## rubidium telluride Rb2Te9 [C2]
a learned potential, harmonic, at constant volume, on a structure that the potential relaxed and DFT didn't results
harmonic heat capacity at 298 K by a learned potential: 270 J/(mol K)

## rock-salt lanthanum monoantimonide (LaSb) [Fm-3m]
DFT (PBEsol) results
mean linear thermal expansion coefficient at 300 K: 10.53 10⁻⁶/K
mean Grüneisen parameter at 300 K: 1.501
heat capacity at constant pressure at 300 K: 49.68 J/(mol K)
entropy at 298.15 K: 86.16 J/(mol K)